Crystal & Space group & Method & Result \\
\hline
Ba$_7$SiN$_6$ & Pbcn, No. 60 & r2SCAN & unit cell volume 1205 Å³; number of formula units Z 4 \\
SbBr3 & C2/m & PBE+D3(BJ) & unit cell volume (Z = 4) 544.2 Å³; volume per atom 34.01 Å³ \\
antifluorite magnesium germanide & Fm$\bar{3}$m, No. 225 & r2SCAN & unit cell volume (12 atoms) 258.1 Å³ \\
tetragonal BaCaTi$_{2}$O$_{6}$ & I4mm, #107 & r2SCANh & volume of the unit cell (20 atoms) 247.2 Å³ \\